Computed values

According to r2SCAN meta-GGA, Be₂Cd₂Se₃S (space group Cm) has a ⟨d⟩ from the Cd site to its 4 NNs of 2.603 angstrom.
At the HSE06 hybrid DFT level, Cd₂Zn₃Se₃TeS (space group Cm) shows a ⟨d⟩ from the Cd site to its 4 NNs of 2.669 angstrom.